Simulation summary

Task: estimate the MPB, on r²SCAN with the gap of HSE06 result for SnScCuS3 (Cmc21).
Answer: smallest centre-to-centre separation of a waveguide pair at λ = 1310 nm 1013 nm